Simulation summary

r2SCAN meta-GGA gives YbCoH3 (space group Pm-3m) a shortest Co–H bond length of 1.75 angstrom and a shortest Yb–H bond length of 2.48 angstrom.
r2SCAN meta-GGA predicts that Hf2In2C (space group R-3m) has a shortest Hf–C bond length of 2.27 angstrom and an In–In nearest-neighbor distance of 2.80 angstrom.
r2SCAN+rVV10 gives C12H36AlCl3O6S6 (space group R-3) a shortest H–C bond length of 1.09 angstrom, a shortest O–S bond length of 1.55 angstrom, a shortest Al–O bond length of 1.89 angstrom and a shortest H–Cl bond length of 2.49 angstrom.
r2SCAN meta-GGA predicts that Li4DyY3S8 (space group R-3m) has a shortest Dy–S bond length of 2.73 angstrom, a shortest Li–S bond length of 2.73 angstrom and a shortest Y–S bond length of 2.73 angstrom.
r2SCAN meta-GGA predicts that HfZr3V8 (space group R3m) has a V–V nearest-neighbor distance of 2.59 angstrom, a shortest Hf–V bond length of 3.05 angstrom and a shortest Zr–V bond length of 3.05 angstrom.
r2SCAN meta-GGA predicts that Ag4SF2 (space group P2_1/m) has a shortest Ag–F bond length of 2.11 angstrom and a shortest Ag–S bond length of 2.40 angstrom.
r2SCAN meta-GGA predicts that Sc3CuSn3 (space group C2/m) has a shortest Cu–Sn bond length of 2.55 angstrom and a shortest Sc–Sn bond length of 2.89 angstrom.
r2SCAN meta-GGA predicts that Hf2FeCoIr2Ga2 (space group P-4m2) has a shortest Fe–Ga bond length of 2.68 angstrom, a shortest Hf–Co bond length of 2.68 angstrom, a shortest Hf–Fe bond length of 2.68 angstrom, a shortest Hf–Ir bond length of 2.68 angstrom and a shortest Ir–Ga bond length of 2.68 angstrom.
r2SCAN meta-GGA predicts that KCeON (space group R3m) has a shortest Ce–N bond length of 2.31 angstrom, a shortest Ce–O bond length of 2.39 angstrom and a shortest K–O bond length of 2.93 angstrom.
r2SCAN meta-GGA gives USnO (space group P4/nmm) a shortest U–O bond length of 2.34 angstrom and a Sn–Sn nearest-neighbor distance of 3.08 angstrom.
r2SCAN meta-GGA gives Rh2CrGa (space group P4/mmm) a shortest Rh–Cr bond length of 2.61 angstrom and a shortest Rh–Ga bond length of 2.61 angstrom.
r2SCAN+U gives Na2CeNpCl8 (space group P-1) a shortest Np–Cl bond length of 2.70 angstrom, a shortest Ce–Cl bond length of 2.71 angstrom and a shortest Na–Cl bond length of 2.79 angstrom.
r2SCAN+U gives ZnCr2GeO6 (space group R3) a shortest Ge–O bond length of 1.86 angstrom, a shortest Zn–O bond length of 1.96 angstrom and a shortest Cr–O bond length of 1.97 angstrom.
r2SCAN meta-GGA gives RaLuSi4N7 (space group P6_3mc) a shortest Si–N bond length of 1.71 angstrom, a shortest Lu–N bond length of 2.30 angstrom and a shortest Ra–N bond length of 3.00 angstrom.
r2SCAN meta-GGA gives LaPd2ZnGa (space group I-4m2) a shortest Pd–Ga bond length of 2.53 angstrom, a shortest Pd–Zn bond length of 2.53 angstrom and a shortest La–Pd bond length of 3.30 angstrom.
r2SCAN+U gives Ba4Y2Cu5FeO14 (space group Cmmm) a shortest Fe–O bond length of 1.82 angstrom, a shortest Cu–O bond length of 1.85 angstrom, a shortest Y–O bond length of 2.39 angstrom and a shortest Ba–O bond length of 2.74 angstrom.
r2SCAN meta-GGA predicts that Li2PtTeO6 (space group Pnn2) has a shortest Li–O bond length of 1.91 angstrom, a shortest Te–O bond length of 1.94 angstrom and a shortest Pt–O bond length of 2.00 angstrom.
r2SCAN meta-GGA gives Ba2Au3Ga4Sb (space group P-4m2) a shortest Au–Ga bond length of 2.61 angstrom, a shortest Ga–Sb bond length of 2.81 angstrom and a shortest Ba–Ga bond length of 3.52 angstrom.
r2SCAN meta-GGA predicts that Ta3W2Ir (space group P4/mmm) has a shortest Ta–W bond length of 2.76 angstrom and a shortest Ta–Ir bond length of 2.79 angstrom.
r2SCAN meta-GGA gives Sc2Zr4In3 (space group C2/m) an In–In nearest-neighbor distance of 2.95 angstrom, a shortest Sc–In bond length of 2.99 angstrom, a shortest Zr–In bond length of 3.03 angstrom and a Zr–Zr nearest-neighbor distance of 3.05 angstrom.
r2SCAN meta-GGA gives Ca3Ge5 (space group Cmcm) a Ge–Ge nearest-neighbor distance of 2.60 angstrom and a shortest Ca–Ge bond length of 2.98 angstrom.
r2SCAN meta-GGA predicts that HoB12 (space group Fm-3m) has a B–B nearest-neighbor distance of 1.71 angstrom and a shortest Ho–B bond length of 2.78 angstrom.
r2SCAN meta-GGA gives MnAl (space group R-3m) a Mn–Mn nearest-neighbor distance of 2.53 angstrom and a shortest Mn–Al bond length of 2.57 angstrom.
r2SCAN meta-GGA gives VNi5Zn4 (space group P4/mmm) a shortest Ni–Zn bond length of 2.49 angstrom and a shortest V–Ni bond length of 2.53 angstrom.